{"compound": "trigonal BiMnO₆Pa", "space_group": "No. 149", "method": "r2SCAN+U", "absolute value of the spin moment μS at the Mn site (SOC included) [μB]": 2.62}
{"compound": "orthorhombic AgCeS₄Tb", "space_group": "No. 74", "method": "r2SCAN+rVV10", "remark": "4f levels left out", "energy above hull (E_hull) [meV per atom]": 71, "crystal density [g/cc]": 4.99}
{"compound": "orthorhombic AsK₇S₂", "space_group": "No. 63", "method": "an optimally tuned hybrid with spin-orbit coupling", "theoretical bandgap energy [eV]": 2.23}
{"compound": "CaZnZr2N4", "space_group": "Cmcm", "method": "r2SCAN shifted to the HSE06 gap", "a-axis refractive index at 589 nm": 3.32, "refractive index for 589 nm light polarised parallel to the b-axis": 3.26, "refractive index for 589 nm light polarised parallel to the c-axis": 2.89}